Co4Cu3Al7 (No. 156)
functional: SevenNet-l3i5 (machine-learned potential)
cell volume (Z = 1): 186.3 Å³
volume per atom: 13.31 Å³

HfNb2VN4 (No. 156)
functional: HSE12+SOC
cell volume: 81.24 Å³
number of atoms in the cell: 8
volume per atom: 10.16 Å³

Cs3KMn2Br8 (No. 164)
functional: r2SCAN+U+rVV10
cell volume: 545.3 Å³
number of formula units Z: 1
volume per atom: 38.95 Å³

Au2CuSn3 (No. 182)
functional: r2SCAN+D3(BJ)
cell volume (12 atoms): 254.6 Å³

HfMoO4 (No. 109)
functional: r²SCAN
cell volume: 288.0 Å³
number of atoms in the cell: 24

Fe3Zn4 (No. 176)
functional: r²SCAN
cell volume: 179.2 Å³
number of atoms in the cell: 14

Ba2Cu2SSe2 (No. 12)
functional: PET-OMAD-S (machine-learned potential)
cell volume (14 atoms): 329.8 Å³

Cs2BaCd2O4 (C2/m)
functional: MS1
cell volume: 418.2 Å³
number of atoms in the cell: 18

ScGaN2 (No. 156)
functional: GGA-PBEsol
cell volume: 51.01 Å³
number of atoms in the cell: 4

Bi2Sn2Se5 (P-3m1)
functional: vdW-DF-cx
cell volume (9 atoms): 248.3 Å³
volume per atom: 27.59 Å³

PbSnS3 (No. 63)
functional: DFT-LDA
cell volume (20 atoms): 449.0 Å³

KB6 (Pm-3m)
functional: r²SCAN
cell volume (Z = 1): 74.62 Å³
volume per atom: 10.66 Å³

HfPdSi2 (No. 26)
functional: r²SCAN
cell volume: 131.0 Å³
number of atoms in the cell: 8
volume per atom: 16.37 Å³

LuCuAl (No. 194)
functional: HSE
cell volume: 113.4 Å³
number of atoms in the cell: 6

Ca7Mg5Te4O24 (No. 146)
functional: r²SCAN
cell volume (hexagonal axes): 1400 Å³
number of atoms in the cell: 120
volume per atom: 11.67 Å³

V3RuCo2Si3 (No. 44)
functional: GGA-PBEsol
cell volume: 249.3 Å³
number of formula units Z: 2

TiV2Cu (No. 99)
functional: MS-B86bl
cell volume (Z = 1): 55.36 Å³
volume per atom: 13.84 Å³

SrYIr4C4 (F222)
functional: revPBE
cell volume: 588.2 Å³
number of formula units Z: 4
volume per atom: 14.71 Å³

La5Sn3I (No. 193)
functional: GGA-PBEsol
cell volume (Z = 2): 562.7 Å³

CaAuZn2Ge (I4mm)
functional: GGA-PBEsol
cell volume: 188.9 Å³
number of formula units Z: 2

UPt2Ga (No. 62)
functional: r²SCAN
cell volume (Z = 4): 299.7 Å³

Ba2RuAlO6 (No. 225)
functional: r2SCAN+D3(BJ)
remark: not the ground state
cell volume (Z = 4): 488.2 Å³

SrNiAl4 (No. 63)
functional: r²SCAN
cell volume (24 atoms): 446.9 Å³

Sc27WIn6Al20 (No. 221)
functional: GGA-PBEsol
cell volume (Z = 1): 1044 Å³

cubic nickel diarsenide
functional: GGA-PBE
cell volume (12 atoms): 194.6 Å³

Ca2CoRh3 (No. 166)
functional: GGA-PBEsol
cell volume (hexagonal axes, Z = 3): 301.3 Å³

GdBe2 (No. 227)
functional: GGA-PBE
cell volume (24 atoms): 362.4 Å³

La6As2SbBi3 (No. 12)
functional: MACE-MPA-0 (machine-learned potential)
cell volume: 820.2 Å³
number of atoms in the cell: 24

Mo6BC3 (No. 38)
functional: PET-OMAD-S (machine-learned potential)
cell volume (Z = 2): 217.8 Å³
volume per atom: 10.89 Å³

Ba2Rh (No. 186)
functional: BEEF-vdW
cell volume: 267.3 Å³
number of formula units Z: 2
volume per atom: 44.54 Å³

alpha-elemental tin
functional: GGA-PBEsol
cell volume (8 atoms): 279.7 Å³
volume per atom: 34.97 Å³

Fr5Am2S4ICl8 (Immm)
functional: r2SCAN+rVV10
cell volume (40 atoms): 1403 Å³
volume per atom: 35.08 Å³